First-principles data

CuIn₂ (#225) | PET-OMAD-S (machine-learned potential) | compression modulus: 67 GPa
Cs₂ZnSnTe₄ (#121) | r2SCAN meta-GGA | compression modulus: 17 GPa
CaPtGeO₆ (#163) | r2SCAN meta-GGA | compression modulus: 118 GPa
RaAlSi5O2N7 (P1) | r2SCAN meta-GGA | compression modulus: 169 GPa